First-principles data

W2SiP (space group No. 99) by r²SCAN → modulus of elasticity in shear 177 GPa, Young's modulus 429 GPa, Poisson's ratio σ 0.21, calculated density 12.8 g cm⁻³, bulk modulus 249 GPa, Ranganathan–Ostoja-Starzewski anisotropy index 0.20
β-KSiH3 (space group No. 62) by diffusion Monte Carlo on cohesion (with LDA's fixed nodes) → DMC atomization energy per atom 2.73 eV atom⁻¹
KCaPS4 (space group No. 11) by r2SCAN+rVV10 → minimum P–S interatomic distance 2.04 Å, minimum Ca–S interatomic distance 2.83 Å, minimum K–S interatomic distance 3.24 Å
Hg2GeO4 (space group No. 70) by r2SCAN+rVV10 (remark: without LO-TO splitting) → highest optical phonon frequency at Γ 780 cm-1
TiTaIn2 (space group No. 123) by r²SCAN → electron occupation of the 3d subshell per titanium atom 2.9, occupied Ti 3d band center relative to the Fermi level -1.28 eV, electron occupation of the 5d subshell per tantalum atom 4.1, occupied Ta 5d band center relative to the Fermi level -2.27 eV, electron occupation of the 5s subshell per indium atom 1.0, occupied In 5s band center relative to the Fermi level -6.68 eV
Ba12Ag5In (space group Immm) by r²SCAN → total magnetic moment per atom 0.03 μB per atom
CaZnSn (space group No. 186) by HSE → calculated energy gap 0.00 eV
(102) BaCuSeF surface (space group No. 129), CuF-terminated, with Ba beneath, from the bulk band edges by HSE → E_vac − E_CBM 1.42 eV
ordered Mg0.4Zn0.4Cd0.2Se0.8Te0.2 (space group No. 8), ordered, space group Cm, 47% unlike pairs by GGA-PBEsol → ΔEf -0.75 eV atom⁻¹
NbPd2Zn3 (space group No. 123) by r²SCAN → elastic stiffness C11 235 GPa, elastic stiffness C12 106 GPa, elastic stiffness C13 145 GPa, elastic stiffness C33 173 GPa, elastic stiffness C44 101 GPa, elastic stiffness C66 53.5 GPa
NiPdGe (space group No. 129) by r²SCAN → interband imaginary permittivity ε″ at 0.5 eV 43, interband imaginary permittivity ε″ at 0.75 eV 41, interband imaginary permittivity ε″ at 1 eV 31, interband imaginary permittivity ε″ at 1.25 eV 32, interband imaginary permittivity ε″ at 1.5 eV 34, interband imaginary permittivity ε″ at 2 eV 18
Ag5Zn4Al (space group No. 123) by r²SCAN → calculated energy gap 0.00 eV
NaAmGeO4 (space group No. 62) by r²SCAN → calculated energy gap 0.51 eV
Li2HgSiS3Se (space group No. 9) by r²SCAN → average electron effective mass 0.20 mₑ
CdGa2SnO6 (space group No. 15), Sb-for-Sn substitution (Sb_{Sn}), substitution level 1/4 by r²SCAN → calculated largest Eg near the Fermi energy 1.956 eV, calculated energy separation between the highest filled and lowest empty states 0.000 eV
Hf6GeAs3P2 (space group No. 12) by r²SCAN → electron occupation of the 5d subshell per hafnium atom 3.1, occupied Hf 5d band center relative to the Fermi level -3.67 eV, electron occupation of the 4s subshell per germanium atom 1.3, occupied Ge 4s band center relative to the Fermi level -9.54 eV, electron occupation of the 4p subshell per germanium atom 3.1, occupied Ge 4p band center relative to the Fermi level -3.17 eV
(110) TaWN2 surface (space group No. 36), film thickness 4.1 Å by r²SCAN → mean nearest-neighbour (NN) spacing 2.045 Å, slab thickness between the outermost nuclei 2.893 Å, closest atom–atom distance 2.006 Å
La4IrSn (space group No. 11) by r²SCAN → calculated density 7.35 g cm⁻³
(310) Li3La3Bi4 surface (space group No. 220) by r²SCAN → surface energy σ 0.59 J m-2
NbVGeC (space group No. 164) by r²SCAN → average volume per atom 13.1 Å³ per atom
Ca3(PO4)2 (space group No. 38) by r²SCAN → energy above the convex hull 89 meV atom⁻¹, E_coh 5.80 eV atom⁻¹, calculated density 2.94 g cm⁻³ [expt.: Ca3(PO4)2 (phase not stated): cohesive energy 7278 kJ/mol (298.15 K, enthalpy of atomisation at 298 K), density 3.14 g/cm³ (amorphous powder)]
AuAlS2 (space group No. 72) by HSE → calculated Eg (direct) 2.44 eV, calculated electronic band gap Eg with SOC included 1.81 eV, calculated minimum direct band gap with spin-orbit coupling 2.19 eV
InI2Br (space group No. 1) by r2SCAN shifted to the HSE06 gap+SOC → calculated offset of the absorption onset above the band gap 0.29 eV, lowest photon energy with direct absorption coefficient α_dir ≥ 10 μm⁻¹ 3.00 eV, direct contribution to the absorption coefficient at 589 nm 0.00 per μm, theoretical maximum power conversion efficiency of a 0.5 μm thick solar cell from direct absorption 9.6 %
Sb2AuTe4 (space group P3m1) by r2SCAN+rVV10 → N(E) within ~0.2 eV of EF 0.464 states/eV per atom